Formula, Space group, Method, Shear modulus [GPa], E [GPa], ν, Volumetric mass density [g/cm^3], K [GPa], Universal anisotropy
monoclinic V₄CN, C2/m, DFT-r2SCAN, 134, 340, 0.27, 6.01, 246, 0.91